First-principles data

When CdZn₄Te₄Se [No. 44] is calculated with r²SCAN+rVV10 shifted to the HSE06 gap, the theoretical offset of the absorption onset above the band gap is 0.08 eV, the energy at which direct absorption first reaches 10 per micrometre is 3.19 eV, the absorption coefficient at 589 nm from direct transitions is 0.86 per μm and the limiting efficiency of a 0.5-micrometre-thick solar cell based on the direct absorption spectrum is 19.4 %.

We ran r²SCAN+U+rVV10 shifted to the HSE06 gap on RbIn2TiI6 [P1] and found that its theoretical offset of the absorption onset above the band gap is 0.04 eV, its energy at which direct absorption first reaches 10 per micrometre is 1.92 eV, its absorption coefficient at 589 nm from direct transitions is 8.4 per μm and its limiting efficiency of a 0.5-micrometre-thick solar cell based on the direct absorption spectrum is 27.6 %.